Calculated properties

## AlCrFe in P3m1
DFT (r2SCAN) results
bulk modulus: 74 GPa

## K2O4Zn3 in C2/c
DFT (r2SCAN) results
bulk modulus: 60 GPa

## O4SrTl2 in Pnma
DFT (r2SCAN) results
bulk modulus: 117 GPa

## C5TaV4 in I4/m
DFT (r2SCAN) results
bulk modulus: 313 GPa

## Al2PtV in P4/mmm
DFT (r2SCAN) results
bulk modulus: 160 GPa

## AlMn5Ti4 in P4/m
DFT (r2SCAN) results
bulk modulus: 59 GPa

## Au2Ca2La in P4/mbm
DFT (r2SCAN) results
bulk modulus: 49 GPa

## As4LaSr2Zn2 in C2/m
r2SCAN+rVV10 results
bulk modulus: 57 GPa

## B2RhRuY in I-4m2
DFT (r2SCAN) results
bulk modulus: 128 GPa

## CuMn3Ni12 in P4/mmm
DFT (r2SCAN) results
bulk modulus: 195 GPa

## AlFe5V4 in P4/mmm
DFT (r2SCAN) results
bulk modulus: 111 GPa

## O6Sc3Y in Ia-3
DFT (r2SCAN) results
bulk modulus: 175 GPa

## AlCoFeMnSc2 in P21/m, 1 + 1 superlattice
PET-OMat-S (machine-learned potential) results
bulk modulus: 84 GPa

## AuMg8Rh2 in C2/m
DFT (PBEsol) results
bulk modulus: 64 GPa

## Fe2IrB3 in R32
DFT (PBEsol) results
bulk modulus: 318 GPa

## Hg4STe6Zn3 in Cm
PET-MAD-S 1.6 (machine-learned potential) results
bulk modulus: 44 GPa

## Co3LaNd in Cmc21
DFT (r2SCAN) results
bulk modulus: 69 GPa

## Ga2Te3 in Cc
r2SCAN+rVV10 results
bulk modulus: 31 GPa

## MgScInAl in Pmmm
DFT (PBEsol) results
bulk modulus: 70 GPa

## GaLaNi4 in P-6m2
DFT (r2SCAN) results
bulk modulus: 138 GPa

## Fe3Mn2Pt5 in P4/mmm, on the lattice of Mn2Fe3Ni5
DFT (PBEsol) results
remark: doubtful
bulk modulus: 527 GPa

## AuInNb6 in Pm-3
DFT (r2SCAN) results
bulk modulus: 178 GPa

## AlAuGa2La in Imm2
DFT (r2SCAN) results
bulk modulus: 91 GPa

## Zr3TiSb2As2 in P3m1
DFT (r2SCAN) results
bulk modulus: 113 GPa